First-principles data

TlFe2Br6 in No. 5 was studied in r2SCAN+U+rVV10, where its Tl 6s orbital occupancy per atom equals 2.0, its band center ε_6s − E_VBM of occupied Tl states equals -3.50 eV, its Tl 6p orbital occupancy per atom equals 0.8, its Fe 3d orbital occupancy per atom equals 6.1, its band center ε_3d − E_VBM of occupied Fe states equals -4.74 eV and its Br 4p orbital occupancy per atom equals 5.5.

Within r2SCAN+rVV10, Gd2SiAt2 in No. 164 is found to have a Gd 5d orbital occupancy per atom of 1.9, a band center ε_5d − E_VBM of occupied Gd states of -2.15 eV, a Gd 4f orbital occupancy per atom of 7.0, a band center ε_4f − E_VBM of occupied Gd states of -5.20 eV, a Si 3p orbital occupancy per atom of 3.3 and a band center ε_3p − E_VBM of occupied Si states of -1.00 eV.

Within r2SCAN meta-GGA, Sr2Ag3Ga4Al in No. 115 is found to have an Al 3p orbital occupancy per atom of 2.3 and an occupied Al 3p band center relative to the Fermi level of -3.27 eV.

Within r2SCAN meta-GGA, Zr5InSb2 in No. 140 is found to have a Sb 5s orbital occupancy per atom of 1.5, an occupied Sb 5s band center relative to the Fermi level of -10.26 eV, a Sb 5p orbital occupancy per atom of 3.6 and an occupied Sb 5p band center relative to the Fermi level of -3.67 eV.

Zn2InSbO6 in C2/c was studied in r2SCAN meta-GGA, where its Sb 5s orbital occupancy per atom equals 0.7, its band center ε_5s − E_VBM of occupied Sb states equals -8.01 eV, its Sb 5p orbital occupancy per atom equals 1.1, its band center ε_5p − E_VBM of occupied Sb states equals -4.53 eV, its O 2p orbital occupancy per atom equals 5.1 and its band center ε_2p − E_VBM of occupied O states equals -2.57 eV.

Within r2SCAN meta-GGA, Co5Ni6Ir in No. 71 is found to have a Co 3d orbital occupancy per atom of 7.7, an occupied Co 3d band center relative to the Fermi level of -3.01 eV, a Ni 3d orbital occupancy per atom of 8.8, an occupied Ni 3d band center relative to the Fermi level of -2.40 eV, an Ir 5d orbital occupancy per atom of 8.1 and an occupied Ir 5d band center relative to the Fermi level of -3.68 eV.

Ba5Pt2In in No. 71 was studied in r2SCAN meta-GGA, where its In 5p orbital occupancy per atom equals 2.9 and its occupied In 5p band center relative to the Fermi level equals -0.72 eV.

Within r2SCAN meta-GGA, LaMgGeH in No. 129 is found to have a Ge 4p orbital occupancy per atom of 3.7, an occupied Ge 4p band center relative to the Fermi level of -2.36 eV, a H 1s orbital occupancy per atom of 1.1 and an occupied H 1s band center relative to the Fermi level of -4.74 eV.

Within r2SCAN+rVV10, Na2PTe3 in No. 12 is found to have a P 3p orbital occupancy per atom of 3.2, a band center ε_3p − E_VBM of occupied P states of -5.70 eV, a Te 5s orbital occupancy per atom of 1.8, a band center ε_5s − E_VBM of occupied Te states of -10.41 eV, a Te 5p orbital occupancy per atom of 4.6 and a band center ε_5p − E_VBM of occupied Te states of -1.82 eV.

Within r2SCAN+rVV10, LaRuGeO in No. 129 is found to have a La 5d orbital occupancy per atom of 1.4, an occupied La 5d band center relative to the Fermi level of -3.83 eV, a La 4f orbital occupancy per atom of 0.2, an occupied La 4f band center relative to the Fermi level of -3.11 eV, a Ru 4d orbital occupancy per atom of 7.5 and an occupied Ru 4d band center relative to the Fermi level of -2.04 eV.

LiScO2 in No. 141 was studied in r2SCAN meta-GGA, where its Sc 3d orbital occupancy per atom equals 1.3, its band center ε_3d − E_VBM of occupied Sc states equals -2.23 eV, its O 2p orbital occupancy per atom equals 5.1 and its band center ε_2p − E_VBM of occupied O states equals -1.66 eV.

TlLaSn2Cl8 in No. 2 was studied in r2SCAN+rVV10, where its Tl 6s orbital occupancy per atom equals 2.0, its band center ε_6s − E_VBM of occupied Tl states equals -3.12 eV, its Tl 6p orbital occupancy per atom equals 0.7, its La 5d orbital occupancy per atom equals 1.5, its La 4f orbital occupancy per atom equals 0.2 and its band center ε_4f − E_VBM of occupied La states equals -1.81 eV.

La2Ni2In in No. 65 was studied in r2SCAN meta-GGA, where its La 5d orbital occupancy per atom equals 2.3, its occupied La 5d band center relative to the Fermi level equals -2.15 eV, its La 4f orbital occupancy per atom equals 0.2, its occupied La 4f band center relative to the Fermi level equals -1.50 eV, its Ni 3d orbital occupancy per atom equals 8.9 and its occupied Ni 3d band center relative to the Fermi level equals -1.80 eV.

TaNbMo3 in No. 12 was studied in r2SCAN meta-GGA, where its Ta 5d orbital occupancy per atom equals 3.9, its occupied Ta 5d band center relative to the Fermi level equals -2.20 eV, its Nb 4d orbital occupancy per atom equals 4.2, its occupied Nb 4d band center relative to the Fermi level equals -2.18 eV, its Mo 4d orbital occupancy per atom equals 5.2 and its occupied Mo 4d band center relative to the Fermi level equals -2.36 eV.

Within r2SCAN+U, AgCu2PdF8 in No. 12 is found to have an Ag 4d orbital occupancy per atom of 9.4, an occupied Ag 4d band center relative to the Fermi level of -2.69 eV, a Cu 3d orbital occupancy per atom of 9.1, an occupied Cu 3d band center relative to the Fermi level of -3.74 eV, a Pd 4d orbital occupancy per atom of 8.2 and an occupied Pd 4d band center relative to the Fermi level of -1.97 eV.

Within r2SCAN+U+rVV10, CrHP2O7·7H2O in No. 2 is found to have a Cr 3d orbital occupancy per atom of 4.0, a band center ε_3d − E_VBM of occupied Cr states of -2.01 eV, a H 1s orbital occupancy per atom of 0.4, a band center ε_1s − E_VBM of occupied H states of -7.32 eV, a P 3p orbital occupancy per atom of 1.1 and a band center ε_3p − E_VBM of occupied P states of -5.78 eV.

AgMnTe3 in C2/c was studied in r2SCAN+rVV10, where its Te 5p orbital occupancy per atom equals 4.4 and its occupied Te 5p band center relative to the Fermi level equals -3.14 eV.

Tb6IrI10 in No. 2 was studied in r2SCAN+rVV10, where its Tb 5d orbital occupancy per atom equals 2.1, its Ir 5d orbital occupancy per atom equals 7.8, its band center ε_5d − E_VBM of occupied Ir states equals -2.97 eV, its I 5p orbital occupancy per atom equals 5.3 and its band center ε_5p − E_VBM of occupied I states equals -4.12 eV.

LaRhZnSi2 in No. 119 was studied in r2SCAN meta-GGA, where its Zn 3d orbital occupancy per atom equals 9.9, its occupied Zn 3d band center relative to the Fermi level equals -7.67 eV, its Si 3p orbital occupancy per atom equals 3.1 and its occupied Si 3p band center relative to the Fermi level equals -3.31 eV.

Sc2MgAg6 in No. 12 was studied in r2SCAN meta-GGA, where its Sc 3d orbital occupancy per atom equals 1.9, its occupied Sc 3d band center relative to the Fermi level equals -1.88 eV, its Ag 4d orbital occupancy per atom equals 9.8 and its occupied Ag 4d band center relative to the Fermi level equals -5.19 eV.

Within r2SCAN+U, Mg2FeTaO6 in No. 11 is found to have a Fe 3d orbital occupancy per atom of 5.6, a band center ε_3d − E_VBM of occupied Fe states of -5.66 eV, a Ta 5d orbital occupancy per atom of 2.4, a band center ε_5d − E_VBM of occupied Ta states of -4.51 eV, an O 2p orbital occupancy per atom of 5.2 and a band center ε_2p − E_VBM of occupied O states of -2.84 eV.

BaCaPtAl in No. 160 was studied in r2SCAN+rVV10, where its Ba 5p orbital occupancy per atom equals 6.0, its occupied Ba 5p band center relative to the Fermi level equals -14.21 eV, its Pt 5d orbital occupancy per atom equals 9.3, its occupied Pt 5d band center relative to the Fermi level equals -3.54 eV, its Al 3p orbital occupancy per atom equals 2.6 and its occupied Al 3p band center relative to the Fermi level equals -2.57 eV.

CrZn2Ga in P4/mmm was studied in r2SCAN meta-GGA, where its Cr 3d orbital occupancy per atom equals 5.3, its occupied Cr 3d band center relative to the Fermi level equals -2.23 eV, its Zn 3d orbital occupancy per atom equals 9.9, its occupied Zn 3d band center relative to the Fermi level equals -7.90 eV, its Ga 4s orbital occupancy per atom equals 1.4 and its occupied Ga 4s band center relative to the Fermi level equals -7.20 eV.

Within r2SCAN meta-GGA, Sr2CeRhO6 in P21/c is found to have a Ce 5d orbital occupancy per atom of 1.6, a band center ε_5d − E_VBM of occupied Ce states of -3.77 eV, a Ce 4f orbital occupancy per atom of 1.0, a band center ε_4f − E_VBM of occupied Ce states of -2.26 eV, a Rh 4d orbital occupancy per atom of 6.9 and a band center ε_4d − E_VBM of occupied Rh states of -3.43 eV.